crystal & symmetry & case & method & remark & theoretical energy gap [eV] & experiment \\
\hline
Rb$_2$ScPuSe$_4$ & P2/m & - & HSE & - & 1.74 & - \\
MgBeS$_2$ & I$\bar{4}$2d & - & HSE & - & 4.18 & - \\
Rb$_4$TlLa$_3$S$_8$ & R$\bar{3}$m & - & HSE & - & 1.16 & - \\
Fe$_2$OF$_3$ & Cmcm & - & HSE & - & 1.14 & - \\
Rb$_4$Ge(P$_2$S$_6$)$_2$ & C2/c & - & HSEsol & - & 3.26 & Rb4Ge(P2S6)2 (monoclinic): band gap = 3.0 eV \\
Hf$_3$TaIn$_8$ & I4/mmm & - & rev-vdW-DF2 & - & 0.00 & - \\
Nb$_2$PtSe$_2$S$_4$ & C2/m & - & HSE & - & 0.00 & - \\
Sc$_5$Sb & Cmmm & under 2 GPa pressure & GGA-PBEsol & - & 0.00 & - \\
ZrSiO$_4$ & Cmmm & - & GGA-PBEsol & - & 1.38 & ZrSiO4 (amorphous): band gap = 6.0 eV \\
GaAlAsP & Cc & - & HSE & - & 2.13 & - \\
Na$_6$Cu$_3$Ti$_2$GeO$_{12}$ & C2/m & - & r2SCANh & - & 2.53 & - \\
Cd$_2$AuZn$_3$ & R$\bar{3}$m & +2% isotropic strain within the (0001) plane & BEEF-vdW & - & 0.00 & - \\
RbAlF4 & I4/mcm & - & HSE & - & 9.39 & - \\
Y2Te3 & P-1 & - & r2SCAN+rVV10 & - & 1.06 & - \\
RbErS$_2$ & R$\bar{3}$m & - & GW (G₀W₀@r2SCAN) & 4f levels left out & 4.09 & - \\
RbN$_3$ & P4/mmm & - & GGA-PBEsol & - & 3.70 & - \\